Task: estimate the r²SCAN + SOC result for CB electrons in arsenic(III) selenide in P-1.
Answer: Seebeck coefficient at 300 K and a carrier concentration of 1e+18 cm⁻³ -518 uV/K, Seebeck coefficient at 300 K and a carrier concentration of 1e+19 cm⁻³ -321 uV/K, Seebeck coefficient at 300 K and a carrier concentration of 1e+20 cm⁻³ -140 uV/K and Seebeck coefficient at 300 K and a carrier concentration of 1e+21 cm⁻³ -24 uV/K